First-principles data

hexagonal FeZr₆P₂ (P6̄2m, #189)
functional: r²SCAN
Vzz(Fe): 0.90 ×10²¹ V/m²
electric field gradient asymmetry η at the iron nucleus: 0.60
Vzz(P): -0.17 ×10²¹ V/m²
electric field gradient asymmetry η at the phosphorus nucleus: 0.28

monoclinic MoRb₂Cl₂F₄ (C2/m, #12)
functional: r2SCAN+U
Vzz(Rb): -3.01 ×10²¹ V/m²
electric field gradient asymmetry η at the rubidium nucleus: 0.94
magnitude of CQ(Rb): 9.71 MHz
highest zero-field quadrupole resonance frequency of the Rb nuclei: 5.52 MHz
Vzz(Mo): -5.78 ×10²¹ V/m²
electric field gradient asymmetry η at the molybdenum nucleus: 0.86

monoclinic C₇H₆AgF₃N₄O₃S (P2₁, #4)
functional: r2SCAN+rVV10
Vzz(Ag): -23.5 ×10²¹ V/m²
electric field gradient asymmetry η at the silver nucleus: 0.05
Vzz(S): 2.83 ×10²¹ V/m²
electric field gradient asymmetry η at the sulfur nucleus: 0.14
magnitude of CQ(S): 4.75 MHz
highest zero-field quadrupole resonance frequency of the S nuclei: 2.38 MHz

monoclinic Ag₂Ba₅N₂ (C2/m, #12)
functional: r2SCAN+rVV10
Vzz(Ag): -4.74 ×10²¹ V/m²
electric field gradient asymmetry η at the silver nucleus: 0.03
Vzz(N): 0.61 ×10²¹ V/m²
electric field gradient asymmetry η at the nitrogen nucleus: 0.57
magnitude of CQ(N): 0.301 MHz
highest zero-field quadrupole resonance frequency of the N nuclei: 0.269 MHz

trigonal Cd₂K₂Si₂O₇ (P3̄1m, #162)
functional: r²SCAN
Vzz(K): -4.07 ×10²¹ V/m²
electric field gradient asymmetry η at the potassium nucleus: 0.00
magnitude of CQ(K): 5.93 MHz
highest zero-field quadrupole resonance frequency of the K nuclei: 2.97 MHz
Vzz(Cd): -1.20 ×10²¹ V/m²
electric field gradient asymmetry η at the cadmium nucleus: 0.00

monoclinic Sc₆C₃As (P2₁/m, #11)
functional: r²SCAN
Vzz(As): -5.98 ×10²¹ V/m²
electric field gradient asymmetry η at the arsenic nucleus: 0.51
magnitude of CQ(As): 45.0 MHz
highest zero-field quadrupole resonance frequency of the As nuclei: 23.4 MHz

trigonal ScMnKF₆ (P3̄1c, #163)
functional: r2SCAN+U
Vzz(F): 2.79 ×10²¹ V/m²
electric field gradient asymmetry η at the fluorine nucleus: 0.96

CsAlP2Se2S5 (C2)
functional: r2SCAN+rVV10
Vzz(Cs): 7.76 ×10²¹ V/m²
electric field gradient asymmetry η at the cesium nucleus: 0.32
magnitude of CQ(Cs): 0.643 MHz
highest zero-field quadrupole resonance frequency of the Cs nuclei: 0.136 MHz
Vzz(Al): -0.91 ×10²¹ V/m²
electric field gradient asymmetry η at the aluminum nucleus: 0.31

orthorhombic VNb₂B₄ (Immm, #71)
functional: r²SCAN
Vzz(Nb): -3.04 ×10²¹ V/m²
electric field gradient asymmetry η at the niobium nucleus: 0.82
magnitude of CQ(Nb): 23.6 MHz
highest zero-field quadrupole resonance frequency of the Nb nuclei: 3.70 MHz
Vzz(V): -3.44 ×10²¹ V/m²
electric field gradient asymmetry η at the vanadium nucleus: 0.51

tetragonal Cu₂BaBSe₄ (I4̄2m, #121)
functional: r²SCAN
Vzz(Ba): 1.69 ×10²¹ V/m²
electric field gradient asymmetry η at the barium nucleus: 0.00
magnitude of CQ(Ba): 9.65 MHz
highest zero-field quadrupole resonance frequency of the Ba nuclei: 4.82 MHz
Vzz(Cu): 0.68 ×10²¹ V/m²
electric field gradient asymmetry η at the copper nucleus: 0.00

trigonal Ga₂Zn₂ScLa (P3̄m1, #164)
functional: r²SCAN
Vzz(Ga): 4.05 ×10²¹ V/m²
electric field gradient asymmetry η at the gallium nucleus: 0.00
magnitude of CQ(Ga): 16.7 MHz
highest zero-field quadrupole resonance frequency of the Ga nuclei: 8.37 MHz

monoclinic EuGe₂VO₇ (C2, #5)
functional: r2SCAN+U
Vzz(Ge): 7.33 ×10²¹ V/m²
electric field gradient asymmetry η at the germanium nucleus: 0.92
magnitude of CQ(Ge): 34.7 MHz
highest zero-field quadrupole resonance frequency of the Ge nuclei: 5.37 MHz
Vzz(V): -4.80 ×10²¹ V/m²
electric field gradient asymmetry η at the vanadium nucleus: 0.68

orthorhombic Ir₆Co₅V (Immm, #71)
functional: r²SCAN
Vzz(V): -1.32 ×10²¹ V/m²
electric field gradient asymmetry η at the vanadium nucleus: 0.18
magnitude of CQ(V): 1.66 MHz
highest zero-field quadrupole resonance frequency of the V nuclei: 0.355 MHz

monoclinic Y₄As₂PS (P2/m, #10)
functional: r²SCAN
Vzz(P): 0.58 ×10²¹ V/m²
electric field gradient asymmetry η at the phosphorus nucleus: 0.97
Vzz(S): 0.83 ×10²¹ V/m²
electric field gradient asymmetry η at the sulfur nucleus: 0.76
magnitude of CQ(S): 1.39 MHz
highest zero-field quadrupole resonance frequency of the S nuclei: 0.761 MHz

hexagonal InY₂N (P6₃/mmc, #194)
functional: r²SCAN
Vzz(N): 0.20 ×10²¹ V/m²
electric field gradient asymmetry η at the nitrogen nucleus: 0.00
magnitude of CQ(N): 0.097 MHz
highest zero-field quadrupole resonance frequency of the N nuclei: 0.072 MHz

tetragonal SnSr₄Te₅ (I4, #79)
functional: r2SCAN+rVV10
Vzz(Sr): 0.61 ×10²¹ V/m²
electric field gradient asymmetry η at the strontium nucleus: 0.56
magnitude of CQ(Sr): 4.50 MHz
highest zero-field quadrupole resonance frequency of the Sr nuclei: 0.731 MHz
Vzz(Sn): -7.10 ×10²¹ V/m²
electric field gradient asymmetry η at the tin nucleus: 0.00